Calculated properties

Sr4FeSbO8 (space group Cmmm), neutral O vacancy (next to 1 Fe), 28-atom cell / r²SCAN (remark: not the ground state) / mean outward relaxation of the nearest neighbours around the defect 0.123 Å / greatest distance moved by any host atom 0.147 Å
Ti3NbCo8 (space group Cm), neutral Ti vacancy (next to 12 Co, 3 Nb and 1 Ti), 36-atom cell / r²SCAN (remark: doubtful: the result may have an error that comes from the set-up or the analysis) / mean outward relaxation of the nearest neighbours around the defect -0.040 Å
La2CoGe2 (space group C2/m), neutral La vacancy (11-fold site), 30-atom cell / r²SCAN / mean outward relaxation of the nearest neighbours around the defect 0.050 Å / greatest distance moved by any host atom 0.201 Å
SnInNi2 (space group Pmm2), neutral vacancy on the Sn sublattice (VSn) (site 3 of 3), 24-atom simulation cell / r²SCAN / mean outward relaxation of the nearest neighbours around the defect 0.109 Å / greatest distance moved by any host atom 0.368 Å
TaTiMo2Al12 (space group I4/mmm), neutral Mo vacancy, 32-atom cell / r²SCAN / mean outward relaxation of the nearest neighbours around the defect -0.030 Å / greatest distance moved by any host atom 0.102 Å